Simulation summary

At the DFT-PBE level, MnNiP [Pnma] shows a unit cell volume of 136.5 Å³ and a number of atoms in the cell of 12.